- monoclinic NbAlO4 (space group #12), point defect H_i: r2SCAN with HSE06 band edges no-phonon line energy for hole trapping by the defect in charge state 0 3.91 eV, dFC (hole capture, initial charge state 0) 0.77 eV, average phonon energy for hole capture in charge state 0 106 meV, lower limit on the Huang–Rhys factor for hole capture by a center of charge 0 7.3, classical barrier for nonradiative hole capture in charge state 0 3.21 eV, photoluminescence peak energy for radiative recombination of a valence-band hole with the defect in charge state 0 3.14 eV
- two-layer pseudowollastonite (CaSiO3), point defect F_O, Wyckoff site 8f, x = 0.23, y = 0.4, z = 0.39: r2SCAN with HSE06 band edges no-phonon line energy for hole trapping by the defect in charge state -1 4.49 eV, dFC (hole capture, initial charge state -1) 2.14 eV, average phonon energy for hole capture in charge state -1 61 meV, lower limit on the Huang–Rhys factor for hole capture by a center of charge -1 35.1, classical barrier for nonradiative hole capture in charge state -1 0.64 eV, photoluminescence peak energy for radiative recombination of a valence-band hole with the defect in charge state -1 2.35 eV
- Al<sub>2</sub>BiSb (aluminum bismuth antimonide) (space group I-42d, No. 122), Bi-on-Al antisite defect: r2SCAN+rVV10 with HSE06 band edges (remark: further charges may be stable) zero-phonon line energy E_ZPL for capture of an electron by the defect with charge +1 0.75 eV, lattice relaxation energy for electron capture by the +1 charge state 0.09 eV, Eem (radiative e⁻ capture, initial charge +1) 0.67 eV, full width at half maximum of the emission band at room temperature for electron capture at charge +1 0.16 eV
- orthorhombic Pt2PdMgO6 (space group #65), point defect v_O, frac. coords [0.21, 0.37, 0], Wyckoff 8p: r2SCAN with HSE06 band edges (remark: further charges may be stable) no-phonon line energy for hole trapping by the defect in charge state -1 1.35 eV, dFC (hole capture, initial charge state -1) 0.20 eV, average phonon energy for hole capture in charge state -1 43 meV, lower limit on the Huang–Rhys factor for hole capture by a center of charge -1 4.7, classical barrier for nonradiative hole capture in charge state -1 1.64 eV, photoluminescence peak energy for radiative recombination of a valence-band hole with the defect in charge state -1 1.15 eV
- wurtzite AlAs (space group P63mc), As on Al's site: r2SCAN with HSE06 band edges (remark: further charges may be stable) zero-phonon line energy E_ZPL for capture of an electron by the defect with charge +1 1.46 eV, lattice relaxation energy for electron capture by the +1 charge state 0.17 eV, avg. phonon energy (e⁻ capture at q = +1) 34 meV, lower bound on the electron–phonon coupling strength (Huang–Rhys S) for electron capture at defect charge +1 5.0, classical nonradiative multiphonon (NMP) barrier for electron capture in charge state +1 2.45 eV, Eem (radiative e⁻ capture, initial charge +1) 1.29 eV
- Ca8AsP3I4 (space group R-3m), C on P's site: r2SCAN+rVV10 with HSE06 band edges no-phonon line energy for hole trapping by the defect in charge state -1 1.15 eV, dFC (hole capture, initial charge state -1) 0.52 eV, average phonon energy for hole capture in charge state -1 24 meV, lower limit on the Huang–Rhys factor for hole capture by a center of charge -1 21.5, classical barrier for nonradiative hole capture in charge state -1 0.19 eV, photoluminescence peak energy for radiative recombination of a valence-band hole with the defect in charge state -1 0.63 eV
- Ca2ThSi8O20 (space group I422), Nb on Th's site: r2SCAN with HSE06 band edges zero-phonon line energy E_ZPL for capture of an electron by the defect with charge +1 3.72 eV, lattice relaxation energy for electron capture by the +1 charge state 0.87 eV, avg. phonon energy (e⁻ capture at q = +1) 106 meV, lower bound on the electron–phonon coupling strength (Huang–Rhys S) for electron capture at defect charge +1 8.1, classical nonradiative multiphonon (NMP) barrier for electron capture in charge state +1 2.35 eV, Eem (radiative e⁻ capture, initial charge +1) 2.86 eV
- YAG (Al5Y3O12) (space group #230), point defect Mo_Y: HSE no-phonon line energy for hole trapping by the defect in charge state 0 3.96 eV, average phonon energy for hole capture in charge state 0 75 meV
- AlSiO3 (space group P-31m), F on O's site: r2SCAN with HSE06 band edges no-phonon line energy for hole trapping by the defect in charge state 0 4.26 eV, dFC (hole capture, initial charge state 0) 1.93 eV, average phonon energy for hole capture in charge state 0 61 meV, lower limit on the Huang–Rhys factor for hole capture by a center of charge 0 31.7, classical barrier for nonradiative hole capture in charge state 0 0.71 eV, photoluminescence peak energy for radiative recombination of a valence-band hole with the defect in charge state 0 2.33 eV
- sulvanite-type TaCu3S4, point defect v_S: r2SCAN with HSE06 band edges (remark: further charges may be stable) zero-phonon line energy E_ZPL for capture of an electron by the defect with charge +1 1.84 eV, lattice relaxation energy for electron capture by the +1 charge state 0.46 eV, avg. phonon energy (e⁻ capture at q = +1) 10 meV, lower bound on the electron–phonon coupling strength (Huang–Rhys S) for electron capture at defect charge +1 45.9, Eem (radiative e⁻ capture, initial charge +1) 1.38 eV
- orthorhombic ZnAgPS4 (space group #33), point defect Al_Zn: r2SCAN with HSE06 band edges (remark: further charges may be stable) no-phonon line energy for hole trapping by the defect in charge state -1 2.44 eV, dFC (hole capture, initial charge state -1) 0.63 eV, average phonon energy for hole capture in charge state -1 33 meV, lower limit on the Huang–Rhys factor for hole capture by a center of charge -1 19.1, classical barrier for nonradiative hole capture in charge state -1 1.30 eV, photoluminescence peak energy for radiative recombination of a valence-band hole with the defect in charge state -1 1.81 eV
- tetragonal ZrHf3O8 (space group #121), point defect v_O, Wyckoff 8i, at 0.25 0.25 0.35 in direct coordinates: r2SCAN with HSE06 band edges (remark: further charges may be stable) no-phonon line energy for hole trapping by the defect in charge state 0 4.50 eV, dFC (hole capture, initial charge state 0) 1.21 eV, average phonon energy for hole capture in charge state 0 46 meV, lower limit on the Huang–Rhys factor for hole capture by a center of charge 0 26.5, classical barrier for nonradiative hole capture in charge state 0 2.23 eV, photoluminescence peak energy for radiative recombination of a valence-band hole with the defect in charge state 0 3.29 eV
- ZrO2 (space group P42/nmc), Ir on Zr's site: DD-RSH-CAM no-phonon line energy for hole trapping by the defect in charge state -1 3.63 eV, dFC (hole capture, initial charge state -1) 0.93 eV, average phonon energy for hole capture in charge state -1 78 meV, classical barrier for nonradiative hole capture in charge state -1 1.95 eV, photoluminescence peak energy for radiative recombination of a valence-band hole with the defect in charge state -1 2.70 eV, photoluminescence linewidth at room temperature for recombination of a valence-band hole with the defect in charge state -1 0.67 eV
- rhombohedral UTm6O12 (space group #148), point defect N_O, Wyckoff site 18f, x = 0.03, y = 0.2, z = 0.89: r2SCAN with HSE06 band edges (remark: further charges may be stable) zero-phonon line energy E_ZPL for capture of an electron by the defect with charge 0 2.10 eV, lattice relaxation energy for electron capture by the 0 charge state 0.80 eV, avg. phonon energy (e⁻ capture at q = 0) 65 meV, lower bound on the electron–phonon coupling strength (Huang–Rhys S) for electron capture at defect charge 0 12.3, classical nonradiative multiphonon (NMP) barrier for electron capture in charge state 0 0.53 eV, Eem (radiative e⁻ capture, initial charge 0) 1.30 eV
- CuAlCl4 (space group P-42c), O on Cl's site: r2SCAN with HSE06 band edges zero-phonon line energy E_ZPL for capture of an electron by the defect with charge 0 2.67 eV, lattice relaxation energy for electron capture by the 0 charge state 0.58 eV, avg. phonon energy (e⁻ capture at q = 0) 46 meV, classical nonradiative multiphonon (NMP) barrier for electron capture in charge state 0 1.87 eV, Eem (radiative e⁻ capture, initial charge 0) 2.09 eV, full width at half maximum of the emission band at room temperature for electron capture at charge 0 0.46 eV
- rhombohedral K2ZrB2O6 (space group #166), point defect v_O: r2SCAN with HSE06 band edges no-phonon line energy for hole trapping by the defect in charge state +1 2.76 eV, dFC (hole capture, initial charge state +1) 2.13 eV, average phonon energy for hole capture in charge state +1 82 meV, lower limit on the Huang–Rhys factor for hole capture by a center of charge +1 25.9, classical barrier for nonradiative hole capture in charge state +1 0.05 eV
- alpha-Al2O3, point defect v_O: r2SCAN with HSE06 band edges no-phonon line energy for hole trapping by the defect in charge state 0 4.18 eV, dFC (hole capture, initial charge state 0) 1.72 eV, average phonon energy for hole capture in charge state 0 71 meV, lower limit on the Huang–Rhys factor for hole capture by a center of charge 0 24.2, classical barrier for nonradiative hole capture in charge state 0 0.88 eV, photoluminescence peak energy for radiative recombination of a valence-band hole with the defect in charge state 0 2.46 eV
- ZrSnS3 (space group Pnma), interstitial S: r2SCAN+rVV10 with HSE06 band edges (remark: further charges may be stable) no-phonon line energy for hole trapping by the defect in charge state -2 0.91 eV, dFC (hole capture, initial charge state -2) 0.39 eV, average phonon energy for hole capture in charge state -2 23 meV, lower limit on the Huang–Rhys factor for hole capture by a center of charge -2 16.6, classical barrier for nonradiative hole capture in charge state -2 0.18 eV, photoluminescence peak energy for radiative recombination of a valence-band hole with the defect in charge state -2 0.52 eV
- ZnSc2O4 (space group Fd-3m), Dy on Sc's site: r2SCAN with HSE06 band edges zero-phonon line energy E_ZPL for capture of an electron by the defect with charge +1 4.64 eV, lattice relaxation energy for electron capture by the +1 charge state 0.79 eV, avg. phonon energy (e⁻ capture at q = +1) 56 meV, lower bound on the electron–phonon coupling strength (Huang–Rhys S) for electron capture at defect charge +1 14.2, classical nonradiative multiphonon (NMP) barrier for electron capture in charge state +1 4.69 eV, Eem (radiative e⁻ capture, initial charge +1) 3.85 eV
- triclinic In2O5P (space group #2), point defect v_P: r2SCAN with HSE06 band edges no-phonon line energy for hole trapping by the defect in charge state -3 1.73 eV, dFC (hole capture, initial charge state -3) 0.67 eV, average phonon energy for hole capture in charge state -3 38 meV, lower limit on the Huang–Rhys factor for hole capture by a center of charge -3 17.8, classical barrier for nonradiative hole capture in charge state -3 0.42 eV, photoluminescence peak energy for radiative recombination of a valence-band hole with the defect in charge state -3 1.06 eV
- triclinic Te3SeO8 (space group #2), point defect S_O, Wyckoff 2i, at 0.32 0.36 0.07 in direct coordinates: r2SCAN+rVV10 with HSE06 band edges (remark: further charges may be stable) no-phonon line energy for hole trapping by the defect in charge state -2 2.36 eV, average phonon energy for hole capture in charge state -2 41 meV
- trigonal SnBiSbO6 (space group #149), point defect v_Bi: r2SCAN with HSE06 band edges zero-phonon line energy E_ZPL for capture of an electron by the defect with charge -2 2.69 eV, lattice relaxation energy for electron capture by the -2 charge state 1.16 eV, avg. phonon energy (e⁻ capture at q = -2) 59 meV, lower bound on the electron–phonon coupling strength (Huang–Rhys S) for electron capture at defect charge -2 19.8, classical nonradiative multiphonon (NMP) barrier for electron capture in charge state -2 0.51 eV, Eem (radiative e⁻ capture, initial charge -2) 1.53 eV
- chalcopyrite AlInAs2 (space group #122), point defect As_In: r2SCAN+rVV10 with HSE06 band edges zero-phonon line energy E_ZPL for capture of an electron by the defect with charge +1 0.92 eV, lattice relaxation energy for electron capture by the +1 charge state 0.18 eV, avg. phonon energy (e⁻ capture at q = +1) 29 meV, lower bound on the electron–phonon coupling strength (Huang–Rhys S) for electron capture at defect charge +1 6.4, classical nonradiative multiphonon (NMP) barrier for electron capture in charge state +1 0.73 eV, Eem (radiative e⁻ capture, initial charge +1) 0.73 eV
- orthorhombic BeGeN2 (space group #33), point defect Ge_Be: r2SCAN with HSE06 band edges (remark: further charges may be stable) no-phonon line energy for hole trapping by the defect in charge state 0 3.72 eV, average phonon energy for hole capture in charge state 0 69 meV, photoluminescence peak energy for radiative recombination of a valence-band hole with the defect in charge state 0 2.51 eV